wurtzite-stannite Cu2CdSiS4 / r2SCAN meta-GGA / rms displacement along one axis (Cd, 0 K): 4.5 pm / rms displacement along one axis (Cd, 300 K): 11.9 pm
Sr3AlO4F [I4/mcm] / r2SCAN meta-GGA / rms displacement along one axis (Sr, 0 K): 4.1 pm / rms displacement along one axis (Sr, 300 K): 8.5 pm
double perovskite La2MgTiO6 / r2SCAN meta-GGA / rms displacement along one axis (O, 0 K): 5.7 pm / rms displacement along one axis (O, 300 K): 8.2 pm / rms displacement along one axis (Mg, 0 K): 4.7 pm / rms displacement along one axis (Mg, 300 K): 6.5 pm / rms displacement along one axis (Ti, 0 K): 3.7 pm / rms displacement along one axis (Ti, 300 K): 6.0 pm
IrSbTe [P213, no. 198] / r2SCAN meta-GGA / rms displacement along one axis (Sb, 0 K): 3.1 pm / rms displacement along one axis (Sb, 300 K): 6.0 pm / rms displacement along one axis (Te, 0 K): 3.1 pm / rms displacement along one axis (Te, 300 K): 5.9 pm / rms displacement along one axis (Ir, 0 K): 2.7 pm / rms displacement along one axis (Ir, 300 K): 5.4 pm
Cu2ZnSiTe2S2 [C2, no. 5] / r2SCAN meta-GGA / rms displacement along one axis (Si, 0 K): 4.9 pm / rms displacement along one axis (Si, 300 K): 8.8 pm / rms displacement along one axis (S, 0 K): 5.0 pm / rms displacement along one axis (S, 300 K): 9.4 pm / rms displacement along one axis (Cu, 0 K): 5.3 pm / rms displacement along one axis (Cu, 300 K): 12.5 pm
rock-salt CaS / r2SCAN meta-GGA / rms displacement along one axis (S, 0 K): 5.2 pm / rms displacement along one axis (S, 300 K): 8.9 pm / rms displacement along one axis (Ca, 0 K): 5.0 pm / rms displacement along one axis (Ca, 300 K): 9.1 pm
tetragonal PbTiO3 [P4mm] / r2SCAN meta-GGA / rms displacement along one axis (O, 0 K): 6.1 pm / rms displacement along one axis (O, 300 K): 9.6 pm / rms displacement along one axis (Ti, 0 K): 3.9 pm / rms displacement along one axis (Ti, 300 K): 7.5 pm / rms displacement along one axis (Pb, 0 K): 3.5 pm / rms displacement along one axis (Pb, 300 K): 9.4 pm